First-principles data

r2SCAN meta-GGA gives the rubidium yttrium telluride RbYTe2 (P63/mmc, No. 194) a shear modulus of 18 GPa and a Young's modulus of 45 GPa.